First-principles data

Within r²SCAN, monoclinic Na8AuHg2 (C2/m, monoclinic) is found to have a CIELAB lightness L* of 91, a color coordinate a* of 0.00, a b* of 0.00 and a CIELAB chroma C* of 0.00.
Within r²SCAN, monoclinic Ti8CO3 (C2/m, monoclinic) is found to have a CIELAB lightness L* of 75, a color coordinate a* of 0.00, a b* of 4 and a CIELAB chroma C* of 4.
Within r²SCAN+rVV10, hexagonal Rb2Zn2SbAs (P-6m2, hexagonal) is found to have a CIELAB lightness L* of 64, a color coordinate a* of -1, a b* of 0.00 and a CIELAB chroma C* of 1.
Within r²SCAN, tetragonal ordered IrGa0.2Al0.8 (P4/mmm, tetragonal) is found to have a CIELAB lightness L* of 72, a color coordinate a* of 2, a b* of 3 and a CIELAB chroma C* of 4.
tetragonal Cu2PdGeS4 (I-42m, tetragonal) was studied in r²SCAN, where its CIELAB lightness L* equals 52, its color coordinate a* equals -5, its b* equals 0.00 and its CIELAB chroma C* equals 5.
Within r²SCAN, orthorhombic Hf2AgAu (Pmma, orthorhombic) is found to have a CIELAB lightness L* of 76, a color coordinate a* of 1, a b* of -7 and a CIELAB chroma C* of 7.
Within r²SCAN, Fe4Rh5Pt (P4/mmm) is found to have a CIELAB lightness L* of 81, a color coordinate a* of 0.00, a b* of -1 and a CIELAB chroma C* of 1.
Ni2RhPtGe2 (P4mm) was studied in r²SCAN, where its CIELAB lightness L* equals 77, its color coordinate a* equals 0.00, its b* equals 4 and its CIELAB chroma C* equals 4.